First-principles data

Ga–Si–Te glass (14 at.% Ga, 6 at.% Si and 80 at.% Te) was studied in r²SCAN with HSE06's shift (remark: a learned potential made the glass), where its refractive index n at λ = 1550 nm equals 4.232.
Ge–Se–S glass (16 at.% Ge, 57 at.% Se and 27 at.% S) was studied in r²SCAN with HSE06's shift (remark: a learned potential made the glass), where its refractive index n at λ = 1550 nm equals 2.355.
Ge–As–Se glass (14 at.% Ge, 16 at.% As and 70 at.% Se) was studied in r²SCAN with HSE06's shift (remark: a learned potential made the glass), where its refractive index n at λ = 1550 nm equals 2.612.
Ga–Te–Se glass (26 at.% Ga, 65 at.% Te and 9 at.% Se) was studied in r²SCAN with HSE06's shift (remark: a learned potential made the glass), where its refractive index n at λ = 1550 nm equals 3.888.
amorphous Ge20Sb5S48Te27 was studied in r²SCAN with HSE06's shift (remark: a learned potential made the glass), where its refractive index n at λ = 1550 nm equals 2.746.
In–Ge–Se–S glass (16 at.% In, 18 at.% Ge, 37 at.% Se and 29 at.% S) was studied in r²SCAN with HSE06's shift (remark: a learned potential made the glass), where its refractive index n at λ = 1550 nm equals 2.435.
amorphous Ga27Se46Te27 was studied in r²SCAN with HSE06's shift (remark: a learned potential made the glass), where its refractive index n at λ = 1550 nm equals 3.164.
amorphous As29Ge15S46Te10 was studied in r²SCAN with HSE06's shift (remark: a learned potential made the glass), where its refractive index n at λ = 1550 nm equals 2.638.
Ga–Ge–Se glass (26 at.% Ga, 28 at.% Ge and 46 at.% Se) was studied in r²SCAN with HSE06's shift (remark: a learned potential made the glass), where its refractive index n at λ = 1550 nm equals 3.336.
Ge–Sb–Se glass (13 at.% Ge, 49 at.% Sb and 38 at.% Se) was studied in r²SCAN with HSE06's shift (remark: a learned potential made the glass), where its refractive index n at λ = 1550 nm equals 4.471.
Within r²SCAN with HSE06's shift, amorphous Ge33Sb20Se47 (remark: a learned potential made the glass) is found to have a refractive index n at λ = 1550 nm of 3.877.
Within r²SCAN with HSE06's shift, amorphous Ge38Te34Se28 (remark: a learned potential made the glass) is found to have a refractive index n at λ = 1550 nm of 3.563.